Computed values

DFT (r2SCAN) run on Ba₉Pb₃N₂ [No. 164] finished: theoretical band gap = 0.0 eV
r2SCAN+U run on iron(II) diphosphate [No. 14] finished: largest spin moment within a sphere = 3.51 μB, best other order less best altermagnet = -2.5 meV per magnetic atom
r2SCAN+U run on CoPtAsO6 [P-31c] (remark: the magnetic order is undecided) finished: largest atomic moment = 2.73 μB, magnetisation = 0.50 T, size of the spin polarisation at Fermi level = 96 %, lead of parallel spins over the best other order = 2 meV per magnetic atom
DFT (r2SCAN) run on BiZrSbO₆ [No. 163] finished: mean Bader basin volume (Bi) = 18.3 Å³, mean Bader basin volume (Zr) = 10.2 Å³, mean Bader basin volume (Sb) = 9.0 Å³, mean Bader basin volume (O) = 14.7 Å³
r2SCAN+rVV10 with HSE06 band edges run on F-43m CdSe(110) on C2221 BaNb2O6(010) finished: valence offset (film less substrate) = 2.22 eV, conduction offset (film less substrate) = -0.73 eV
DFT (r2SCAN) run on BaLu₂O₄ [No. 63], T = 600 K finished: frequency below which heat is carried (50%) = 68 cm-1, frequency below which heat is carried (90%) = 156 cm-1
DFT (PBEsol) run on ScAlPAs [No. 160] finished: lowest optical phonon at the zone centre (negative if imaginary) = 19.13 cm⁻¹, mean electronic relative permittivity = 9.378, long-wavelength refractive index (mean over directions) = 3.062
r2SCAN+rVV10 run on CaLa₃Se₄ [No. 221] finished: states at the Fermi level per eV per atom of its element (Ca 3d) = 0.38, states at the Fermi level per eV per atom of its element (La 5d) = 0.78, states at the Fermi level per eV per atom of its element (La 4f) = 0.20, states at the Fermi level per eV per atom of its element (Se 4p) = 0.053
DFT (r2SCAN) run on MnRhSi [No. 46] finished: magnetisation = 1.11 T, spin polarisation at Fermi level = -33 %
DFT (r2SCAN) run on FeCoSi₂ [No. 4], (101) surface finished: surface energy = 2.2 J/m2
hybrid DFT (HSE06) run on Hf₅MoNi₄ [No. 123], in the unit cell of Hf₅MoRu₄ finished: density of states within about 0.2 eV of the Fermi level = 0.668 states/eV per atom
r2SCAN+rVV10 with HSE06 band edges run on BaCu₂O₂(100) (I4₁/amd) on a Ta₃N₅(110) (Cmcm) substrate finished: valence offset (film less substrate) = -0.228 eV, conduction offset (film less substrate) = 0.121 eV
r2SCAN+rVV10 run on Tl2TbYS4 [P2/m] finished: electron density of states mass = 1.6 m_e, effective density of conduction states at 300 K = 5.1e+19 per cm³, distance to the next conduction band = 0.03 eV, hole mass = 0.36 m_e, hole density of states mass = 0.40 m_e, effective density of valence states at 300 K = 6.4e+18 per cm³
DFT (r2SCAN) run on Hf4Rh3Zn [I4/mmm] finished: interband ε2 (3 eV) = 9.3, interband ε2 (5 eV) = 14
r2SCAN+rVV10 run on La₆AsTe₃S₂ [No. 12] finished: width of hyperbolic range = 0.22 eV, mean interband ε2 from 800 to 2500 nm = 23
DFT (r2SCAN) run on YCo₂P₂ [No. 164] finished: unscreened plasma energy of free electrons = 4.73 eV, least unscreened plasma energy over polarisations = 3.97 eV, lowest plasmon = 18.96 eV, plasmonic quality −ε1/ε2 at 633 nm = 0.25, sunlight absorbed by an opaque piece = 46 %, daylight through a 10 nm film = 33 %
r2SCAN+rVV10 run on Sr₃Ga₂Sb₄ [No. 15] finished: electron effective mass = 0.41 m_e
GW (G0W0@HSE06) run on cadmium monosulfide [No. 186] finished: theoretical smallest direct gap = 2.401 eV [experimental value: CdS (zincblende, F-43m): band gap = 2.4 eV (300 K, direct)]
WC run on Ca₂LiGa₃Al₄ [No. 115] finished: volume = 20 Å³/atom
r2SCAN+rVV10 run on CaCuScTe₃ [No. 62] finished: distance to the next valence band = 0.00 eV
LAK run on CaPtSi [No. 129] finished: density of states within about 0.4 eV of the Fermi level = 0.528 states/eV per atom
r2SCAN+U run on Cu2CoB2O6 [P21/c], (10-2) surface, ending in O over O and Cu2CoBO2 finished: surface energy = 0.3 J/m2
DFT (r2SCAN) run on TlCu₆O₈Cl [No. 225] finished: nearest neighbours (Cu–O) = 1.90 Å, nearest neighbours (Tl–O) = 2.31 Å, nearest neighbours (Cu–Cl) = 3.24 Å
r2SCAN+rVV10 run on PtAlF₆ [No. 12] (remark: without LO-TO splitting) finished: highest zone-center phonon = 669 cm-1
rVV10 run on BaSrAs₂ [No. 187] finished: theoretical band gap = 0.0 eV
hybrid DFT (HSE06) run on a-Al₂O₃, Si substituting for O (Si_O) (remark: this method missed its lab check; a learned potential made the glass; only 2 of 6 sites gave a value) finished: standard deviation over sites of the vertical level above valence band (charge 0 to -1) = 0.22 eV
r2SCAN+U run on SrMnIrO6 [P312], at 600 K finished: median speed (heat carriers along the best direction) = 2.1 km/s, median lifetime (heat carriers along the best direction) = 5.1 ps
DFT (PBEsol) run on ZrVNi₂Ge₄ [No. 99], in the unit cell of ZrTiNi₂Ge₄ finished: magnetic moment = 0.1 μB/atom
r2SCAN + spin-orbit coupling run on Bi2Sn3Te2S4 [R-3m], holes (remark: The undoped crystal's own electrons and holes change the coefficient by 10 μV/K or more up to 10¹⁹ per cm³ at 300 K, up to 10²⁰ at 600 K and up to 10²⁰ at 900 K, and the second set's often at heavier doping and lower temperature too. Those values hang on the gap, and on giving electrons and holes the same relaxation time. r2SCAN usually makes a gap too narrow. HSE06 gives these bands a gap of 0.12 eV) finished: Seebeck coefficient at 600 K (doping 1e+18 per cm³) = 52 μV/K, Seebeck coefficient at 600 K (doping 1e+19 per cm³) = 94 μV/K, Seebeck coefficient at 600 K (doping 1e+20 per cm³) = 186 μV/K, Seebeck coefficient at 600 K (doping 1e+21 per cm³) = 58 μV/K
HSE06 + spin-orbit coupling run on CuGe2P3 [Cc] finished: undoped conductivity over relaxation time (300 K) = 6.3e-06 ×10¹⁸ per Ω m s, undoped conductivity over relaxation time (600 K) = 0.0097 ×10¹⁸ per Ω m s, undoped conductivity over relaxation time (900 K) = 0.15 ×10¹⁸ per Ω m s
DFT (r2SCAN) run on Ca3Sc2TaN6 [C2/m] finished: colour CIELAB (L*) = 59, colour CIELAB (a*) = -1, colour CIELAB (b*) = -3, colour CIELAB (C*) = 3
r2SCAN+rVV10 with HSE06 band edges run on MgCdZn2Se4 [I-42m], Zn vacancy (remark: further charges may be stable) finished: unpaired electrons (charge +2) = 0.00, unpaired electrons (charge 0) = 0.00, unpaired electrons (charge -1) = 1, unpaired electrons (charge -2) = 0.00